Calculated properties

We ran r2SCAN+rVV10 on AgGaP2S6 (P2/c) and found that its volume of the conventional unit cell is 413.4 Å³ and its number of atoms in the cell is 20. We ran DFT-LDA on Al2N3Y (Immm) and found that its volume of the conventional unit cell (12 atoms) is 124.3 Å³. We ran MACE-MPA-0 (machine-learned potential) on Ge2SiSn3 (P3m1) and found that its volume of the conventional unit cell is 171.4 Å³ and its number of atoms in the cell is 6. When MnFe5Al4 (P4/mmm) is calculated with HISS (remark: doubtful: it relaxed to a cell whose proportions differ from the given one's by over 8%), the cell volume (10 atoms) is 139.0 Å³. We ran r2SCAN meta-GGA on Ca8CdGaZn6 (Cmmm) and found that its unit cell volume (32 atoms) is 794.6 Å³. We ran DFT (PBEsol) on H6Na2O10SSe (P1) and found that its cell volume (20 atoms) is 224.2 Å³ and its volume per atom is 11.21 Å³. We ran PET-MAD-S 1.6 (machine-learned potential) on CaPbSn2O6 (Pmm2) and found that its unit cell volume (Z = 1) is 134.7 Å³. We ran r2SCAN meta-GGA on CaGa2Mg (Pnma) and found that its volume of the conventional unit cell (Z = 4) is 366.4 Å³. We ran DFT (PBEsol) on C4VWZr2 (R-3m) and found that its volume of the unit cell (hexagonal axes) is 263.6 Å³ and its number of atoms in the cell is 24. We ran DFT (PBEsol) on As5BaCa8P (P1) and found that its unit cell volume is 430.5 Å³ and its number of atoms in the cell is 15. When CdCoOS (P4/nmm) is calculated with CHGNet 0.3.0 (machine-learned potential), the cell volume V is 138.4 Å³, the number of formula units Z is 2 and the volume per atom is 17.30 Å³. When Os2Se5 (C2/m) is calculated with HSE06 hybrid DFT, the unit cell volume (Z = 2) is 327.5 Å³ and the volume per atom is 23.39 Å³. We ran DFT (PBEsol) on AlGa2Sb3 (P3m1) and found that its volume of the conventional unit cell (Z = 1) is 171.9 Å³. We ran PET-OMat-S+D3(BJ) (machine-learned potential) on Ga4SSe2Te (P3m1) and found that its volume of the conventional unit cell is 200.7 Å³ and its number of formula units Z is 1. When PtTa (Cmcm) is calculated with DFT (PBEsol), the conventional cell volume is 130.5 Å³ and the number of atoms in the cell is 8. When CdMg2Te3 (P4_2/mmc) is calculated with HSE06 hybrid DFT, the conventional cell volume (Z = 2) is 510.6 Å³. We ran r2SCAN meta-GGA on orthorhombic perovskite InO3Y and found that its unit cell volume (20 atoms) is 258.6 Å³. We ran r2SCANh on SeSi2 (Cmcm) and found that its volume of the conventional unit cell (Z = 4) is 282.6 Å³. We ran r2SCAN+SOC on Ti4IrAu (P4/mmm) and found that its unit cell volume is 96.72 Å³, its number of atoms in the cell is 6 and its volume per atom is 16.12 Å³. When CN3Nb2Ti2 (Pmmm) is calculated with DFT (PBEsol), the cell volume V is 80.86 Å³, the number of formula units Z is 1 and the volume per atom is 10.11 Å³. When InO6Rb3Tl2 (C2/m) is calculated with r2SCAN+D3(BJ)-ATM, the volume of the conventional unit cell is 389.6 Å³, the number of atoms in the cell is 24 and the volume per atom is 16.23 Å³. When PbSe (I4/mmm) is calculated with rVV10, the volume of the unit cell is 121.2 Å³ and the number of formula units Z is 2. We ran rVV10 on I5Nb (P-1) and found that its unit cell volume (Z = 2) is 465.6 Å³. When Ba4O10Si3 (I4/mmm) is calculated with SOGGA, the unit cell volume (34 atoms) is 403.3 Å³. We ran SevenNet-0 (machine-learned potential) on Cl3IO4Pu4 (I4mm) and found that its conventional cell volume is 491.2 Å³ and its number of atoms in the cell is 24. When As2Be2Mg (P-3m1) is calculated with DFT (PBEsol), the volume of the unit cell is 78.67 Å³, the number of atoms in the cell is 5 and the volume per atom is 15.73 Å³. We ran DFT (PBEsol) on Cu2LaSi2 (Fmmm) and found that its volume of the unit cell (20 atoms) is 332.0 Å³. We ran HSE06 hybrid DFT on ClO4Rb (Pnma) and found that its conventional cell volume is 423.6 Å³ and its number of formula units Z is 4. When AgMg14Sb (P-6m2) is calculated with r2SCAN meta-GGA, the volume of the conventional unit cell (Z = 1) is 348.2 Å³. When CdPb2S4Sn (P2/m) is calculated with SOGGA, the unit cell volume is 185.9 Å³, the number of atoms in the cell is 8 and the volume per atom is 23.24 Å³. We ran DFT (PBEsol) on SeTeZn2 (P-4m2) and found that its unit cell volume is 100.5 Å³, its number of formula units Z is 1 and its volume per atom is 25.11 Å³. We ran r2SCAN meta-GGA on As4CaCsFe4 (P4/mmm) and found that its unit cell volume is 212.8 Å³, its number of formula units Z is 1 and its volume per atom is 21.28 Å³.